DFT results

compound	symmetry	case	functional	remark	result	experimental value
SiO2 (01-11) [P3221]/AlInAs2 (100) [P-4m2] [zincblende (110)] interface	-	-	r2SCAN+rVV10	-	minimum interfacial distance 1.72 Å	-
TiPt2	Immm	(010) surface, 11.3 Å film	PBEsol	-	surface energy 2.78 J/m²	-
triclinic HgTeCl	P-1	2D sheet, 3 layers thick	r2SCAN+D3(BJ)+SOC	-	cleavage energy 0.40 J/m²	-
TlAcTa2O7	P4/mmm	-	r²SCAN	-	main component V_zz of the EFG tensor at Tl 4.29 ×10²¹ V/m²; electric field gradient asymmetry η at the thallium nucleus 0.00; main component V_zz of the EFG tensor at Ac 8.89 ×10²¹ V/m²; electric field gradient asymmetry η at the actinium nucleus 0.00; main component V_zz of the EFG tensor at Ta -2.32 ×10²¹ V/m²; electric field gradient asymmetry η at the tantalum nucleus 0.00	-
orthorhombic LaCo5P3	Cmcm	-	r²SCAN	-	average Bader charge of La 1.57 e; average Bader charge of Co 0.10 e; average Bader charge of P -0.69 e	-
rhombohedral PbNd3MgSb3O14	R-3m	temperature: 300	r²SCAN	-	max. principal κ_L (300 K, BTE, r2SCAN) 2.78 W/m-K; direction-averaged phonon thermal conductivity of the isotopically pure crystal at 300 K from the Boltzmann transport equation with r2SCAN 2.74 W/m-K; r2SCAN BTE 4ph share of heat-carrying phonon scattering at T = 300 K 12.0 %; mean free path above which phonons carry half of the heat at 300 K (Boltzmann transport, r²SCAN) 14.0 nm; κ_lat along the a axis at 300 K from the phonon Boltzmann equation in r2SCAN 2.78 W/m-K; b-axis κ_l at T = 300 K obtained by solving the BTE with the r²SCAN functional 2.78 W/m-K	-
tetragonal cadmium diarsenide	P41212	-	r2SCAN+rVV10	-	electron effective mass 0.16 m_0	CdAs2 (I4122): electron mass 0.2 m_e
tetragonal LuCu2O4	I41/a	-	r2SCAN and HSE06	-	static dielectric constant ε_0 11.6	-
orthorhombic CoGa2IrO8	Cmmm	-	r2SCAN+U	-	plasma frequency ω_p 1.16 eV; Fermi-surface rms average of v_F 1.40 ×10⁵ m/s; ρ_0 × λ 54.6 ×10⁻¹⁶ Ω m²; minimum plasma frequency 0.81 eV; maximum plasma frequency 1.45 eV; resistivity × MFP along the best axis 39.2 ×10⁻¹⁶ Ω m²	-
Mn3Ga4	C2/m	-	r²SCAN	-	elastic tensor component C44 70.8 GPa; elastic tensor component C55 56.7 GPa; elastic tensor component C66 57.3 GPa; elastic tensor component C15 -3.6 GPa; elastic tensor component C25 2.2 GPa; elastic tensor component C35 8.0 GPa	-
tetragonal RuRh5	P4/mmm	-	r²SCAN	-	elastic tensor component C11 554 GPa; elastic tensor component C12 122 GPa; elastic tensor component C13 200 GPa; elastic tensor component C33 469 GPa; elastic tensor component C44 206 GPa; elastic tensor component C66 133 GPa	-
Ag3Tc4O16	P-4	-	r²SCAN	the magnetic order is undecided	largest local moment 0.19 μ_B; magnetisation μ_0M 0.04 T; absolute spin polarisation at the Fermi level 95 %; E(lowest non-FM order) − E(FM) 2 meV per magnetic atom	-
tetragonal Mn2Pd5Cu	I4/mmm	-	GAM	-	average DOS within approximately ±0.2 eV of the Fermi level 0.593 states/eV per atom; near-E_F spin polarization -21.39 %; maximum spin magnetic moment on a single atom 4.201 μ_B	-
Y2ZnO4	C2/m	electrons	r2SCAN + SOC	-	S (600 K, doping 1e+18 cm⁻³) -514 uV/K; S (600 K, doping 1e+19 cm⁻³) -317 uV/K; S (600 K, doping 1e+20 cm⁻³) -139 uV/K; S (600 K, doping 1e+21 cm⁻³) -30 uV/K	-
orthorhombic Ag(O2)F	Cmcm	-	r2SCAN+rVV10	-	main component V_zz of the EFG tensor at F 8.98 ×10²¹ V/m²; electric field gradient asymmetry η at the fluorine nucleus 0.07	-
tetragonal Rb2NbI5Cl	I4mm	-	r2SCAN+rVV10	-	Néel temperature 7.9 K; magnetic ordering temperature in the mean-field approximation 19 K; Weiss temperature θ_W -19 K; spin-wave bandwidth 9.8 meV	-
orthorhombic SrWON2	Pca21	-	r²SCAN	signs depend on the cell's orientation	piezoelectric matrix element d15 (strain-charge form) -11.4 pC/N; piezoelectric matrix element d24 (strain-charge form) -6.5 pC/N; piezoelectric matrix element d31 (strain-charge form) 10.9 pC/N; piezoelectric matrix element d32 (strain-charge form) 8.4 pC/N; piezoelectric matrix element d33 (strain-charge form) -49.6 pC/N	-
Sr2TiO4 (001) [I4/mmm]/Si (100) [Fd-3m] interface, fit 2	-	-	r2SCAN+rVV10	-	minimum interfacial distance 1.68 Å; interface dipole potential step ΔV -3.55 eV	-
Rb2I2BrCl	Cm	+1.12% shear strain between [001] and [010]	HSE06	-	calculated minimum direct band gap 3.014 eV	-
tetragonal Ag12Zn3In	P4/mmm	-	r²SCAN	-	elastic tensor component C11 120 GPa; elastic tensor component C12 90.3 GPa; elastic tensor component C13 92.9 GPa; elastic tensor component C33 119 GPa; elastic tensor component C44 46.8 GPa; elastic tensor component C66 42.9 GPa	-
hexagonal RbSc(SeO3)2	P63mc	-	r²SCAN	-	largest thickness-shear coupling k² 7.5 %; max. e31,f (clamped film) 0.22 C/m2; highest piezoelectric harvester figure of merit 0.9 GPa	-
hexagonal Ba2Mg6Zn3	P-62m	-	r²SCAN	-	magnitude of e²qQ/h at the Zn site 3.23 MHz; highest zero-field quadrupole resonance frequency of the Zn nuclei 0.969 MHz	-
monoclinic KCdFe2Br8	C2/m	-	r2SCAN+U+rVV10	-	minimum iron–bromine bond distance d_min 2.35 Å; minimum cadmium–bromine bond distance d_min 2.74 Å; minimum potassium–bromine bond distance d_min 3.30 Å	-
cubic MgHfAu2	Fm-3m	-	SOGGA	-	lowest ω_opt(Γ) (< 0 if imaginary) 72.65 1/cm	-
perovskite strontium hafnium sulfide	-	-	r²SCAN	-	elastic tensor component C44 35.9 GPa; elastic tensor component C55 50.5 GPa; elastic tensor component C66 48.3 GPa	-
tetragonal CoRh2Ir	I4/mmm	-	r2SCAN + SOC	-	Co orbital moment for magnetization along the a axis 0.082 μ_B; Rh orbital moment for magnetization along the a axis 0.004 μ_B	-
cubic CaLaInAl	F-43m	-	r²SCAN	-	intensity reflection coefficient at 450 nm 69 %; intensity reflection coefficient at 550 nm 69 %; intensity reflection coefficient at 633 nm 62 %; intensity reflection coefficient at 650 nm 61 %	-
monoclinic scandium dioxide	C2/m	holes	HSE06 + SOC	-	S (600 K, doping 1e+18 cm⁻³) 798 uV/K; S (600 K, doping 1e+19 cm⁻³) 600 uV/K; S (600 K, doping 1e+20 cm⁻³) 402 uV/K; S (600 K, doping 1e+21 cm⁻³) 212 uV/K	-
amorphous Si30Te50S20	-	-	r2SCAN+rVV10	a learned potential made the glass; this method failed its lab check; its conductivities tend to be low	AF thermal conductivity at 100 K 0.103 W/m-K; AF thermal conductivity at 150 K 0.109 W/m-K; AF thermal conductivity at 200 K 0.113 W/m-K; AF thermal conductivity at 250 K 0.115 W/m-K; AF thermal conductivity at 400 K 0.118 W/m-K; AF thermal conductivity at 500 K 0.119 W/m-K	-
orthorhombic Rb2P3	Fmmm	-	r2SCAN+rVV10	-	maximum phonon frequency 521 1/cm; mean vibrational frequency 178 1/cm; first-moment Debye temperature 341 K; largest gap in the phonon spectrum 146 1/cm; vibrational zero-point energy 33.1 meV/atom; mass-specific isochoric heat capacity at 298 K 0.431 J/g·K	-
tetragonal NaErMo2O8	I-4	-	r2SCANh	without LO-TO splitting	maximum zone-center phonon frequency (no LO-TO splitting) 916 1/cm	-
orthorhombic Zr2InB2	Cmmm	-	r²SCAN	-	interband ε_2 at 0.5 eV 17; interband ε_2 at 0.75 eV 19; interband ε_2 at 1 eV 20; interband ε_2 at 1.25 eV 20; interband ε_2 at 1.5 eV 20; interband ε_2 at 2 eV 24	-